Q: What does r²SCAN give for CoAsTe (space group P2_1/c)?
A: The distance to the convex hull is 0.0 meV atom⁻¹, the atomisation energy per atom is 3.51 eV atom⁻¹, the D(EF) is 0.12 per eV per atom, the γ_band is 0.87 mJ/(mol K²), the theoretical density is 7.85 g cm⁻³ and the E_form (SOC) is -0.218 eV atom⁻¹.

Task: estimate the r2SCAN, harmonic, at constant volume result for ZnRh2O4 (space group Fd-3m) (element: O).
Answer: molar heat capacity at constant volume at 298 K (harmonic, r²SCAN) 128.8 J/(mol K)

Q: What does r2SCAN+rVV10 give for uranium nitride chloride (UNCl) (space group C2/m)?
A: The distance to the convex hull is 41 meV atom⁻¹, the atomisation energy per atom is 6.07 eV atom⁻¹, the D(EF) is 0.76 per eV per atom, the γ_band is 5.40 mJ/(mol K²), the theoretical density is 8.00 g cm⁻³ and the E_form (SOC) is -2.056 eV atom⁻¹.

Task: estimate the r2SCAN+rVV10 result for Pb6Se5 (space group C2/m).
Answer: distance to the convex hull 110 meV atom⁻¹, atomisation energy per atom 3.42 eV atom⁻¹, D(EF) 0.08 per eV per atom, γ_band 2.1 mJ/(mol K²), theoretical density 8.28 g cm⁻³ and E_form (SOC) -0.414 eV atom⁻¹

Task: estimate the r2SCAN+U result for Na4Mn2O5 (space group Fddd).
Answer: phonon contribution to the entropy (T = 50 K) 7 J/(mol K), phonon contribution to the entropy (T = 100 K) 41 J/(mol K), phonon contribution to the entropy (T = 200 K) 134 J/(mol K), phonon contribution to the entropy (T = 298 K) 214 J/(mol K), phonon contribution to the entropy (T = 600 K) 385 J/(mol K) and phonon contribution to the entropy (T = 1000 K) 520 J/(mol K)

Task: estimate the r²SCAN result for Ni3Si2 (space group Cmcm).
Answer: distance to the convex hull 3 meV atom⁻¹, atomisation energy per atom 5.16 eV atom⁻¹, D(EF) 0.29 per eV per atom, γ_band 3.45 mJ/(mol K²) and theoretical density 6.94 g cm⁻³
As measured, Ni3Si2 (orthorhombic, Cmc21) has a density of 6.71 g/cm³ (calculated from X-ray lattice constants).

Q: What does r²SCAN give for Ti8Sn4ON3 (space group P-3m1)?
A: The distance to the convex hull is 56 meV atom⁻¹, the atomisation energy per atom is 5.45 eV atom⁻¹, the D(EF) is 0.77 per eV per atom, the γ_band is 29.0 mJ/(mol K²), the theoretical density is 6.57 g cm⁻³ and the E_form (SOC) is -1.217 eV atom⁻¹.

Q: What does r²SCAN give for LaGaIrO6 (space group P-31c)?
A: The heat capacity at constant volume (50 K) is 33.3 J/(mol K), the heat capacity at constant volume (100 K) is 74.7 J/(mol K), the heat capacity at constant volume (200 K) is 137.7 J/(mol K), the heat capacity at constant volume (298 K) is 172.8 J/(mol K), the heat capacity at constant volume (600 K) is 208.8 J/(mol K) and the heat capacity at constant volume (1000 K) is 218.7 J/(mol K).